* Te$_2$O$_3$F$_2$ (space group P$\bar{1}$), N$_{O}$, atomic position 2i: 0.39, 0.15, 0.07: r²SCAN+rVV10 with HSE06 band edges (remark: further charges may be stable) (+1/0) charge transition level above the VBM 1.19 eV, donor ionization energy (+1/0) 3.47 eV, acceptor ionization energy (0/−1) 1.48 eV, (0/−1) charge transition level below the CBM 3.18 eV
* ScMg$_2$Zr$_2$ (space group I4/mmm): r²SCAN electric field gradient V$_{zz}$ at Sc 0.50 ×10²¹ V/m², quadrupole asymmetry parameter for scandium 0.00, magnitude of C$_Q$(Sc) 2.68 MHz, maximum scandium nuclear quadrupole resonance (NQR) frequency 0.573 MHz, electric field gradient V$_{zz}$ at Mg -0.03 ×10²¹ V/m², electric field gradient V$_{zz}$ at Zr 1.56 ×10²¹ V/m²
* NaAlNb(PO$_4$)$_3$ (space group R3c): r²SCAN energy separation between the two highest valence bands 0.09 eV
* C$_8$H$_{16}$N$_2$O$_2$S$_2$ (space group P2$_1$/c): r²SCAN+rVV10 shifted to the HSE06 gap photon energy at which the direct absorption coefficient reaches 1 μm⁻¹ 3.53 eV, theoretical E$_{onset}$ − E$_g$ 0.58 eV, photon energy at which the direct absorption coefficient reaches 10 μm⁻¹ 4.00 eV, optical absorption coefficient for vertical transitions at a wavelength of 589 nm 0.00 per μm, η$_{max}$ of an ideal 0.5 μm thick solar cell (direct transitions only) 1.5 %
* Zr3NiAl2N (space group Fd-3m): r²SCAN G 115 GPa, Young's modulus E 278 GPa, ν 0.21, theoretical density 6.12 g/cm3, bulk modulus −V(∂P/∂V) 162 GPa, elastic anisotropy index Aᵁ 0.00
* calcite-type vanadium borate: HSE06 electronic part of the relative permittivity (ε$_{el}$) 4.05, refraction index 2.01, linear birefringence 0.087, R (below E$_g$) 0.113, clamped-ion polarisability 5.41 Å³ per formula unit
* Ti2PtCu (space group P4/mmm): r²SCAN absorptive part of the interband relative permittivity at 3 eV 13, absorptive part of the interband relative permittivity at 5 eV 10
* ordered Ta$_{0.2}$Nb$_{0.8}$ (space group I4/m): r²SCAN mean density of states in a window of roughly ±0.4 eV centred on E$_F$ 1.358 states/eV per atom
* Pb$_2$TeO$_6$ (space group P$\bar{3}$1c): r²SCAN hull distance 0.0 meV per atom, energy of cohesion 3.90 eV atom⁻¹, theoretical density 7.67 g/cm3, formation energy with SOC -1.054 eV atom⁻¹
* LiVOF$_4$ (space group P2$_1$/c): r²SCAN energy separation between the two highest valence bands 0.00 eV
* BaAuIn2Sn (space group I4mm): r²SCAN Fermi-level DOS including spin-orbit effects 0.33 per eV per atom
* zinc-blende InP (space group F-43m), As on In's site: r²SCAN (+2/+1) charge transition level above the VBM 0.32 eV, (+1/0) charge transition level above the VBM 0.64 eV
* (100)-oriented Zr$_2$Sn surface (space group I4/mmm), slab thickness = 9.3 Å: GAM E$_{vac}$ − E$_F$ 3.65 eV
* Sc$_6$GaSn$_2$ (space group P$\bar{6}$2m): r²SCAN Sn 5s PDOS per atom integrated over occupied states 1.4, Sn 5s-band center vs. E$_F$ (occupied states) -7.65 eV, Sn 5p PDOS per atom integrated over occupied states 3.5, Sn 5p-band center vs. E$_F$ (occupied states) -2.27 eV
* Fr2LiMnO4 (space group Cmc21): HSE06 theoretical direct gap E$_g$^dir 3.67 eV, theoretical electronic band gap E$_g$ with SOC included 3.60 eV
* Ca$_2$NiGe (space group R3m): r²SCAN+rVV10 DOS(E$_F$) 0.61 per eV per atom
* Co$_4$Ga (space group I4/m): r²SCAN bulk resistivity times mean free path along the axis where the product is largest 9.45 ×10⁻¹⁶ Ω m², degree of transport spin polarisation 77 %
* Zr2PdGe2 (space group P4/mbm): r²SCAN mean net atomic charge of Zr from Bader analysis 1.47 e, mean net atomic charge of Pd from Bader analysis -0.93 e, mean net atomic charge of Ge from Bader analysis -1.01 e
* arsenopyrite-type rhodium diphosphide: r²SCAN+SOC (remark: The undoped crystal's own electrons and holes change the coefficient by 10 μV/K or more up to 10¹⁹ per cm³ at 600 K and up to 10¹⁹ at 900 K, and the second set's often at heavier doping and lower temperature too. Those values hang on the gap, and on giving electrons and holes the same relaxation time. r2SCAN usually makes a gap too narrow. HSE06 gives these bands a gap of 0.81 eV) thermoelectric power of the undoped crystal along its lowest-resistivity direction at 300 K 559 uV/K, thermoelectric power of the undoped crystal along its lowest-resistivity direction at 600 K 333 uV/K, thermoelectric power of the undoped crystal along its lowest-resistivity direction at 900 K 237 uV/K, S (undoped, second-best conducting axis, 300 K) 639 uV/K, S (undoped, second-best conducting axis, 600 K) 380 uV/K, S (undoped, second-best conducting axis, 900 K) 282 uV/K
* Ca$_2$Pd$_2$Al$_3$ (space group C2/m): r²SCAN optical reflectivity R at 450 nm 48 %, optical reflectivity R at 550 nm 52 %, optical reflectivity R at 633 nm 59 %, optical reflectivity R at 650 nm 60 %
* Ag$_2$MgSnTe$_4$ (space group I$\bar{4}$), carriers: holes: HSE06 with spin-orbit coupling where it matters, averaged at 300 K, over all directions ⟨m$_h$*⟩ (HSE06) 0.50 m_0
* Rb$_2$CaSn$_2$Se$_4$ (space group C2/m): LDA (remark: doubtful: it includes the strain energy of another functional's geometry) E$_f$ -1.05 eV atom⁻¹
* SrLa$_3$Ni$_2$O$_8$ (space group Amm2): r²SCAN+U and PBEsol+U (remark: has imaginary modes) electronic part of the relative permittivity (ε$_{el}$) 10.2, refraction index 3.19, linear birefringence 1.162, R (below E$_g$) 0.273, clamped-ion polarisability 33.3 Å³ per formula unit, highest polar longitudinal optical phonon frequency 692 1/cm
* La$_2$Zn$_3$Al (space group Cm): PBEsol electrical resistivity at 300 K 52.7 μΩ cm